{"formula": "monoclinic hafnia", "case": "zirconium at the hafnium position neighboring calcium at the hafnium position", "xc": "hybrid DFT (HSE06)", "remark": "the host may rearrange around Ca_Hf–Zr_Hf(0)", "net magnetic moment of the defect with charge 0 [μ_B]": 0}